Calculated properties

- Ag2Zn4Al5 [Pbam]: r²SCAN plasma frequency 6.67 eV, root-mean-square Fermi velocity 10.1 ×10⁵ m/s, interconnect figure of merit ρλ 12.0 ×10⁻¹⁶ Ω m², smallest intraband plasma frequency 5.13 eV, ħω_p (max) 8.12 eV, electrical resistivity times electron mean free path (ρ·λ) for transport along the best axis 8.54 ×10⁻¹⁶ Ω m²
- Fm-3m RbF(100) on Fm-3m TbN(100): r2SCAN+rVV10 work of separation (WoS) 0.361 J/m², shortest distance across the interface 2.44 Å, interface dipole potential -2.19 eV
- Ni4 Si1 Y1(0 1 0) slab [#65], top layer YSi, then Ni: r²SCAN work function Φ 3.4 eV
- CuMnInTe3 [Cm]: r2SCAN + SOC MAE/V 0.14 MJ/m³, magneto-crystalline anisotropy energy E_MCA 0.16 meV per magnetic atom